Simulation summary

Cs4SrCa3Br12 (Im-3m)
functional: r2SCAN
r2SCAN gap without the coupling: 5.18 eV

TiNi2Al5 (P2/m)
functional: LDA
energy of formation: -0.3 eV per atom